First-principles data

With r²SCAN, we obtain for NbAu<sub>8</sub> (#139) a bare plasma frequency ω<sub>pl</sub> of 5.27 eV, a square root of the mean-square Fermi velocity of 6.75 ×10⁵ m/s, a figure of merit ρ<sub>0λ</sub> of 12.9 ×10⁻¹⁶ Ω m², a minimum unscreened plasma frequency of 4.82 eV, a highest plasma frequency ω<sub>p</sub> in any direction of 6.07 eV and a product of resistivity and electron mean free path along the most favourable axis of 9.41 ×10⁻¹⁶ Ω m².

Calculations on KLiVF6 (C2) with r2SCAN+U yield an effective mass of holes in the a direction of 15 m_e.

With r2SCAN+rVV10, we obtain for Na2CaNpCl8 (P2/m) an E_above_hull of 37 meV atom⁻¹, a cohesive energy of 3.97 eV/atom, a density of 3.07 g/cc and a spin-orbit-corrected formation energy per atom of -2.306 eV/atom.

With r²SCAN, we obtain for Ti<sub>3</sub>WRu<sub>4</sub>(11-20) surface (#166) (8.6-Å-thick slab) a surface energy γ of 2.42 J/m2.